orthorhombic In₃AsSe₃ (space group No. 31), at 600 kelvin / r2SCAN+rVV10 / force from third-order IFCs as % of that from second-order IFCs at classical thermal displacements 28 / % of heat-carrying phonon scattering from 4ph processes 39 / percentage of lattice thermal conductivity from wave-like tunnelling 13
tetragonal Al₃Mn (space group No. 136) / r2SCAN / interband contribution to ε_2 at 3 eV 20 / interband contribution to ε_2 at 5 eV 13
monoclinic Sb₂OF₈ (space group No. 12) / r2SCAN+SOC / valence-band spin splitting 0.00 meV / spin-splitting parameter α of the valence band 0.00 eV Å / SOC-induced conduction-band spin splitting 0.00 meV / coefficient α of the linear-in-k spin splitting in the conduction band 0.00 eV Å
Ca3LaAs3 (space group P213) / r2SCAN and r2SCAN+rVV10 / electronic contribution to the dielectric constant 10.0 / ionic dielectric constant 12.9 / n 3.17 / birefringence Δn 0.000 / below-bandgap Fresnel reflectance 0.271 / electronic polarizability 32.7 Å³ per formula unit
orthorhombic K₂S₅ (space group No. 19) / r2SCAN+SOC / valence-band spin splitting 0.00 meV / SOC-induced conduction-band spin splitting 3 meV
La3Pd2B2N3 (space group I4/mmm) / r2SCAN / 5d orbital population per La atom (occupied states) 1.6 / barycentre of the filled part of the La 5d band referenced to the Fermi energy -2.96 eV / 4f orbital population per La atom (occupied states) 0.2 / barycentre of the filled part of the La 4f band referenced to the Fermi energy -2.67 eV / 4d orbital population per Pd atom (occupied states) 9.1 / barycentre of the filled part of the Pd 4d band referenced to the Fermi energy -3.96 eV
hexagonal Ga₆Co₄La (space group No. 187) / r2SCAN / mean La Bader volume 21.4 Å3 / mean Co Bader volume 14.0 Å3 / mean Ga Bader volume 15.1 Å3
tetragonal MnRb₂Cl₂F₂ (space group No. 139) / HSE06 / maximum absolute site-projected moment within Mn spheres 4.35 μB
tetragonal BiBaS₂F (space group No. 129) / r2SCAN+rVV10 / effective mass of conduction electrons within the a–b plane 0.15 m_e / effective mass of electrons along the crystallographic c axis 38 m_e
orthorhombic Pt₂Ir₃V₃ (space group No. 71) / r2SCAN / density of states at the Fermi level with spin-orbit coupling 0.68 per eV per atom / SOC-corrected cohesive energy 5.93 eV/atom
rhombohedral SmKTe₂ (space group No. 166), mobile holes (h⁺) / r2SCAN+SOC / maximum S²σ/τ at 300 K 3.4 ×10¹⁰ W/(m K² s) / maximum S²σ/τ at 600 K 9.4 ×10¹⁰ W/(m K² s) / maximum S²σ/τ at 900 K 17 ×10¹⁰ W/(m K² s)
orthorhombic La₃CaS₄ (space group No. 65) / r2SCAN / interband contribution to ε_2 at 0.5 eV 55 / interband contribution to ε_2 at 0.75 eV 12 / interband contribution to ε_2 at 1 eV 3.8 / interband contribution to ε_2 at 1.25 eV 2.1 / interband contribution to ε_2 at 1.5 eV 1.5 / interband contribution to ε_2 at 2 eV 1.8
monoclinic Mo₃S₄Se₂ (space group No. 8) / OFR2 / orientationally averaged effective hole mass (harmonic average) 0.884 m_e
orthorhombic Sn₂InTl₂Cl₇ (space group No. 44) / r2SCAN+rVV10 / average QTAIM charge of Tl 0.72 e / average QTAIM charge of In 0.83 e / average QTAIM charge of Sn 1.30 e / average QTAIM charge of Cl -0.70 e
monoclinic SnCu₅ (space group No. 5) / r2SCAN / (ρλ)_max (worst transport axis) 11.9 ×10⁻¹⁶ Ω m²
monoclinic InSn₁₆B₇F₅₆(201̄) slab (space group No. 8) / r2SCAN+rVV10 (remark: perhaps lowered by a distortion) / surface formation energy 0.25 J m-2